Simulation summary

formula & space group & functional & remark & result \\
\hline
HfVO$_{4}$ & Pmn2$_{1}$ & GGA-PBEsol & - & unit cell volume 150.3 Å³; number of formula units Z 2 \\
rhombohedral B4C & R-3m & LAK & - & unit cell volume (hexagonal axes) 335.7 Å³; number of formula units Z 9; volume per atom 7.460 Å³ \\
Mg2Cu & Fddd & GGA-PBEsol & - & unit cell volume (48 atoms) 845.7 Å³ \\
Cd2Zn2S3Se & P3m1 & Stillinger-Weber (force field) & - & unit cell volume 184.6 Å³; number of formula units Z 1 \\
Fe$_{4}$B & P-42$_{1}$c & r2SCAN meta-GGA & - & unit cell volume 107.4 Å³; number of formula units Z 2; volume per atom 10.74 Å³ \\
Ti$_{4}$C$_{3}$N & R-3m & GGA-PBE & - & unit cell volume (hexagonal axes) 240.5 Å³; number of formula units Z 3 \\
LiSrBi$_{2}$Br & Cmcm & r2SCAN+rVV10 & - & unit cell volume 596.6 Å³; number of atoms in the cell 20 \\
Ru7B3 & P63mc & r2SCAN meta-GGA & - & unit cell volume 226.6 Å³; number of atoms in the cell 20 \\
HgZnTe2 & P3m1 & PET-OMAD-S (machine-learned potential) & - & unit cell volume 124.9 Å³; number of formula units Z 1 \\
PdPt$_{5}$Fe$_{2}$ & I4/mmm & HSE06 hybrid DFT & not the ground state & unit cell volume 234.8 Å³; number of atoms in the cell 16 \\
NaHf$_{4}$N$_{5}$ & R-3m & r2SCAN meta-GGA & - & unit cell volume (hexagonal axes, 30 atoms) 365.4 Å³ \\
Ca$_{8}$Co & Fm-3m & r2SCAN meta-GGA & - & unit cell volume 1383 Å³; number of formula units Z 4 \\
Ba2Ta6O15(TeO3)2 & C2/m & r2SCAN meta-GGA & - & unit cell volume 910.8 Å³; number of atoms in the cell 62 \\
RbFeBr$_{4}$ & I4$_{1}$/a & r2SCAN+rVV10 & - & unit cell volume 836.6 Å³; number of atoms in the cell 24 \\
tetragonal YOCl & P4/nmm & GGA-PBE & - & unit cell volume (Z = 2) 103.2 Å³ \\
SrCdO2 & R-3m & r2SCAN meta-GGA & - & unit cell volume (hexagonal axes) 179.7 Å³; number of atoms in the cell 12 \\
SrSm2Al2O7 & I4/mmm & r2SCAN0 & - & unit cell volume 270.0 Å³; number of atoms in the cell 24 \\
MnPtIn & P6$_{3}$/mmc & r2SCAN meta-GGA & - & unit cell volume 104.4 Å³; number of atoms in the cell 6; volume per atom 17.40 Å³ \\
Pt2NiAl3 & Fmmm & GGA-PBEsol & - & unit cell volume 785.9 Å³; number of atoms in the cell 48 \\
TiGe & F-43m & rev-vdW-DF2 & - & unit cell volume (Z = 4) 199.3 Å³; volume per atom 24.91 Å³ \\
Zr6FeZn5 & Immm & SevenNet-l3i5 (machine-learned potential) & - & unit cell volume (Z = 2) 438.9 Å³; volume per atom 18.29 Å³ \\
Ba4Cd2Bi3As & Cm & r2SCAN+SOC & - & unit cell volume (20 atoms) 769.1 Å³; volume per atom 38.45 Å³ \\
InB2N3 & P-6m2 & r2SCAN+rVV10 & - & unit cell volume (Z = 2) 137.4 Å³ \\
Ga$_{2}$TeSe & R3m & PBE+D3(BJ) & - & unit cell volume (hexagonal axes, 12 atoms) 324.7 Å³ \\